When Hf2WZn (P4/mmm) is calculated with r²SCAN, the average interband ε₂ between 800 and 2500 nm is 28.

We ran r2SCAN+rVV10 on CaLa4Se8Y3 (R-3m) and found that its volume is 26.0 Å^3/atom.

We ran r²SCAN on LaCu4Ga6 (P-6m2) and found that its occupation n_5d per La atom is 2.3, its band center ε_5d − EF of occupied La states is -2.85 eV, its occupation n_4f per La atom is 0.2, its band center ε_4f − EF of occupied La states is -1.55 eV, its occupation n_3d per Cu atom is 9.7 and its band center ε_3d − EF of occupied Cu states is -3.80 eV.

We ran r²SCAN on B12Cu2Na2O21 (C2/c) and found that its hole effective mass along the b axis is 9.5 mₑ.

We ran r²SCAN on Ga2Sn2Sr (I4/mmm) and found that its bulk modulus B is 50 GPa.

We ran r²SCAN on Al7La3Rh4 (C2/m) and found that its volume is 19.1 Å^3/atom.

We ran r²SCAN on Ga8Rh3Yb3 (Immm) and found that its ρλ figure of merit along the worst transport axis is 28.3 ×10⁻¹⁶ Ω m².

When BaCoO6Se2 (Pnma) is calculated with r2SCAN+U and HSE06, the band center of the strongest IR absorption is 703 cm⁻¹, the maximum IR mode intensity is 1133 km/mol, the summed IR intensity ΣI_IR is 4776 km/mol and the highest infrared-active longitudinal optical mode frequency is 828 cm⁻¹.

We ran r²SCAN on AlInIr2 (P4/mmm) and found that its orbital-resolved DOS at EF for Ir 5d (eV⁻¹ per Ir atom) is 0.43, its orbital-resolved DOS at EF for In 5s (eV⁻¹ per In atom) is 0.015, its orbital-resolved DOS at EF for In 5p (eV⁻¹ per In atom) is 0.13 and its orbital-resolved DOS at EF for Al 3p (eV⁻¹ per Al atom) is 0.098.

When neutral V_{N} (site 3 of 5) in AlGa5N5P (Cm) (supercell size: 36 atoms) is calculated with r²SCAN, the calculated largest energy gap near the Fermi level is 0.242 eV and the calculated ε(lowest unoccupied) − ε(highest occupied) is 0.000 eV.

When Mg_{In} in AlInO3 (P6_3/mmc) is calculated with r2SCAN with HSE06 band edges (remark: further charges may be stable), the zero-phonon line for electron capture in charge state 0 is 2.98 eV, the structural relaxation energy after a defect of charge 0 captures an electron is 1.08 eV, the mean phonon energy of the q → q − 1 electron-capture transition with q = 0 is 69 meV, the Huang–Rhys factor (lower bound) for electron capture in the 0 charge state is 15.8, the classical barrier for electron capture by multiphonon emission at a center of charge 0 is 0.83 eV and the PL peak position for radiative electron capture by the 0 charge state is 1.89 eV.

We ran r²SCAN on CdK2Si (Cmcm) and found that its calculated Eg^dir is 0.52 eV.

When CuAu-I-type platinum manganese is calculated with r²SCAN, the axial strain εa (%) at a volume strain of 1% is 0.37 and the percentage change in lattice constant c for a volume change of 1% is 0.25.

We ran r2SCAN+rVV10 on a P2_12_12_1 BaGeO3(001)/R-3m GeSb2Te4(0001) stack and found that its work of separation is 0.284 J m⁻², its d_min (film–substrate) is 3.10 angstrom and its interface dipole is -0.319 eV.

We ran r2SCAN+rVV10 and r2SCAN on PtSnF6 (C2/m) and found that its dimensionless Fröhlich coupling strength for electrons is 5.14, its polaron binding energy E_pol (electron) is 242 meV, its αh is 9.96 and its effective longitudinal optical phonon frequency is 44 meV.

We ran HSE on HgMgSe2 (I-42d) (uniaxial strain ∥ [001]: -2%) and found that its a is 6.095 angstrom, its length of lattice vector c is 11.95 angstrom, its density is 5.729 g/cm^3, its ⟨dNN⟩ is 2.599 angstrom, its shortest center-to-vertex distance in the Se coordination polyhedron is 2.575 angstrom and its longest Se–neighbour distance in the first coordination sphere is 2.671 angstrom.

When LaSnZr (P4/nmm) is calculated with r²SCAN, the electric field gradient (EFG) Vzz at lanthanum nuclei is -2.62 ×10²¹ V/m², the La-site field-gradient asymmetry parameter is 0.00, the La NQCC (absolute value) is 13.1 MHz, the highest nuclear quadrupole resonance frequency of lanthanum is 2.80 MHz, the electric field gradient (EFG) Vzz at zirconium nuclei is -1.69 ×10²¹ V/m² and the Zr-site field-gradient asymmetry parameter is 0.00.

We ran r2SCAN+U on Cl6NpPbTl (P-31c) and found that its E_hull is 60 meV atom⁻¹ and its density is 4.53 g/cm^3.

We ran r²SCAN on Al3Ge2Hf3Pt (P-62m) and found that its orbital-resolved DOS at EF for Hf 5d (eV⁻¹ per Hf atom) is 1.11, its orbital-resolved DOS at EF for Pt 5d (eV⁻¹ per Pt atom) is 0.38, its orbital-resolved DOS at EF for Al 3p (eV⁻¹ per Al atom) is 0.20, its orbital-resolved DOS at EF for Ge 4s (eV⁻¹ per Ge atom) is 0.012 and its orbital-resolved DOS at EF for Ge 4p (eV⁻¹ per Ge atom) is 0.13.

When BaCrCuS3 (Cmcm) is calculated with r²SCAN, the volume is 20.1 Å^3/atom.

We ran r²SCAN on AlIn2N3 (P3m1) (-2% biaxial strain parallel to (0001)) and found that its out-of-plane strain normal to (0001) is 1.102 %.

When AgGaOS (P2_1/c) is calculated with TASK, the calculated TASK band gap indirectness (E_dir − Eg) is 0.12 eV.

We ran r2SCAN+rVV10 on a MoTe2/GeH van der Waals heterostructure and found that its binding energy between the layers is 9.88 meV/Å^2, its interlayer distance d is 2.914 angstrom and its interface dipole is -0.016 eV.

When CoCsO8Ru2 (R-3) is calculated with HSE, the magnitude of the largest Co magnetic moment within atomic spheres is 2.58 μB, the magnitude of the largest Ru magnetic moment within atomic spheres is 0.60 μB and the magnitude of the largest O magnetic moment within atomic spheres is 0.16 μB.

When AsKZn (P-6m2) is calculated with r2SCAN+rVV10, the vibrational Helmholtz free energy at 50 K is 25 meV atom⁻¹, the vibrational Helmholtz free energy at 100 K is 19 meV atom⁻¹, the vibrational Helmholtz free energy at 200 K is -4 meV atom⁻¹, the vibrational Helmholtz free energy at 298 K is -39 meV atom⁻¹, the vibrational Helmholtz free energy at 600 K is -189 meV atom⁻¹ and the vibrational Helmholtz free energy at 1000 K is -448 meV atom⁻¹.

We ran r²SCAN on AuNiPdSc (I-4m2) and found that its ρλ figure of merit along the worst transport axis is 21.9 ×10⁻¹⁶ Ω m².

When a Fm-3m Ac(111)/F-43m BAs(111)A stack, lattice match 2 is calculated with r2SCAN+rVV10, the d_min (film–substrate) is 2.67 angstrom and the interface dipole is -1.73 eV.

When LaSm2Te6Tl3 (C2/m) is calculated with r2SCAN+rVV10, the shortest Sm–Te distance is 3.14 angstrom, the shortest La–Te distance is 3.21 angstrom and the shortest Tl–Te distance is 3.41 angstrom.

We ran r2SCAN+rVV10 on Fr2Po3Th (C2/m) and found that its occupation n_6d per Th atom is 2.3, its barycentre of the filled part of the Th 6d band referenced to the valence band edge Ev is -1.79 eV, its occupation n_5f per Th atom is 0.6, its barycentre of the filled part of the Th 5f band referenced to the valence band edge Ev is -0.52 eV, its occupation n_6p per Po atom is 4.7 and its barycentre of the filled part of the Po 6p band referenced to the valence band edge Ev is -1.06 eV.

We ran r²SCAN on GeHf4Sn (P4/mcc) and found that its density of states at the Fermi level is 0.36 per eV per atom.

When Ca6TeSe5 (C2/m) is calculated with r2SCAN+rVV10, the n-type DOS effective mass is 1.0 mₑ, the effective DOS Nc (T = 300 K) is 2.5e+19 per cm³, the energy separation to the next conduction band is 0.61 eV, the mh is 0.73 mₑ, the valence band DOS mass is 0.97 mₑ and the Nv at room temperature is 2.4e+19 per cm³.

We ran r²SCAN on B3C4La4 (P2/m) and found that its C_abs/V of a small sphere in water (400–700 nm) is 14 μm²/μm³ and its C_abs/V of a small sphere in water (700–1350 nm) is 12 μm²/μm³.